{"formula": "MgRh2Ga intermetallic", "sg": "#225", "xc": "PET-OMat-S (machine-learned potential)", "conventional cell volume (16 atoms) [Å³]": 229.2}
{"formula": "BaIn4Bi2", "sg": "C2/m", "xc": "PET-OMAD-S (machine-learned potential)", "remark": "doubtful: it relaxed to a cell whose proportions differ from the given one's by over 8%", "unit-cell volume (Z = 2) [Å³]": 425.6}
{"formula": "Zn4Sn3GeN8", "sg": "#1", "xc": "PBEsol+D3", "conventional cell volume [Å³]": 206.6, "number of formula units Z": 1}
{"formula": "Cu2GaZn3 intermetallic", "sg": "#115", "xc": "PBEsol", "volume of the unit cell [Å³]": 91.34, "number of atoms in the cell": 6}
{"formula": "Ba2Ca(O2)3", "sg": "#15", "xc": "r2SCAN+rVV10", "unit-cell volume [Å³]": 539.6, "number of formula units Z": 4}
{"formula": "Cd4S3Se", "sg": "P3m1", "xc": "RPBE", "conventional cell volume (8 atoms) [Å³]": 224.4, "volume per atom [Å³]": 28.05}
{"formula": "B2 NiAl", "sg": "Pm-3m", "xc": "PBE", "unit cell volume [Å³]": 24.25, "number of atoms in the cell": 2}
{"formula": "silicon monoselenide", "sg": "#62", "xc": "r2SCAN+D4", "unit cell volume (Z = 4) [Å³]": 175.7, "volume per atom [Å³]": 21.96}
{"formula": "thiospinel CuIr2S4", "sg": "Fd-3m", "xc": "PBE", "conventional cell volume [Å³]": 976.6, "number of formula units Z": 8}
{"formula": "silicon monotelluride", "sg": "#166", "xc": "rev-vdW-DF2", "unit cell volume (hexagonal axes, Z = 6) [Å³]": 315.7}
{"formula": "NbSbS2", "sg": "#187", "xc": "vdW-DF-cx", "volume of the conventional unit cell (4 atoms) [Å³]": 82.08}
{"formula": "AgAuCd2 intermetallic", "sg": "#225", "xc": "r2SCAN", "unit cell volume [Å³]": 299.5, "number of atoms in the cell": 16}